DFT results

PBEsol gives cubic ZnS a conventional cell volume (Z = 4) of 154.1 Å³. r2SCAN+rVV10 predicts that CuBi2TlTe4 (space group Cmc2_1) has a conventional cell volume of 1024 Å³, a number of atoms in the cell of 32 and a volume per atom of 32.00 Å³. LDA gives Ru3Ti2Y (space group P4/mmm) a conventional cell volume (6 atoms) of 91.53 Å³. PBEsol predicts that Ba3SnS4 (space group Pmm2) has a conventional cell volume (8 atoms) of 240.8 Å³. MACE-MPA-0 (machine-learned potential) predicts that NbRuO4 (space group Cmmm) has a conventional cell volume of 140.0 Å³, a number of atoms in the cell of 12 and a volume per atom of 11.67 Å³. PBE predicts that HfO2 (space group Pca21) has a conventional cell volume (Z = 4) of 134.1 Å³. HSE06 predicts that ZnPtRuZr (space group Pmmm) has a conventional cell volume of 62.17 Å³ and a number of formula units Z of 1. LDA predicts that Ti4O5 (space group I4/m) has a conventional cell volume of 171.8 Å³ and a number of formula units Z of 2. PBE gives velikite (SnHgCu2S4) a conventional cell volume of 352.4 Å³, a number of formula units Z of 2 and a volume per atom of 22.03 Å³. LDA predicts that Li3TeF (space group Pm-3m) has a conventional cell volume (Z = 1) of 69.38 Å³. r²SCAN predicts that GaIn5As2P4 (space group P1) has a conventional cell volume (12 atoms) of 307.3 Å³ and a volume per atom of 25.61 Å³. EAM (force field) predicts that Al7Ag (space group P-6m2) has a conventional cell volume (Z = 1) of 135.7 Å³. MACE-MPA-0 (a learned potential that was trained on PBE), at its own relaxed structure and not DFT's gives δ-YH2 (space group Fm-3m) a conventional cell volume of 142.3 Å³, a number of formula units Z of 4 and a volume per atom of 11.86 Å³. rev-vdW-DF2 gives AlSbSiS (space group P3m1) a conventional cell volume (4 atoms) of 102.7 Å³ and a volume per atom of 25.67 Å³. r²SCAN gives AuYS2 (space group P-42_1m) a conventional cell volume (Z = 2) of 173.0 Å³ and a volume per atom of 21.63 Å³. r²SCAN gives ordered Ti3Co4Ge1.5Si1.5 (space group P3m1) a conventional cell volume of 264.6 Å³ and a number of atoms in the cell of 20. PBEsol gives ordered AlP0.5As0.25Sb0.25 (space group Pmm2) a conventional cell volume of 184.4 Å³ and a number of atoms in the cell of 8. PBEsol predicts that GaAl2Co2Si (space group Imma) has a conventional cell volume of 321.8 Å³, a number of formula units Z of 4 and a volume per atom of 13.41 Å³. SOGGA predicts that HfTaN2 (space group I41/amd) has a conventional cell volume (Z = 4) of 172.8 Å³. r2SCAN+D3(BJ)-ATM predicts that TiAg2CdS4 (space group I-4) has a conventional cell volume of 368.5 Å³, a number of formula units Z of 2 and a volume per atom of 23.03 Å³. PBEsol gives Al2MgTe4 (space group C2) a conventional cell volume of 445.4 Å³ and a number of atoms in the cell of 14. PBE+D3 gives ordered Mg0.8Cd0.2O (space group Immm) a conventional cell volume of 205.1 Å³ and a number of atoms in the cell of 20. r²SCAN gives PbNiLa (space group I4_1md) a conventional cell volume (12 atoms) of 301.4 Å³. r²SCAN predicts that Ni9VGe2 (space group P4/mmm) has a conventional cell volume of 131.6 Å³, a number of atoms in the cell of 12 and a volume per atom of 10.97 Å³.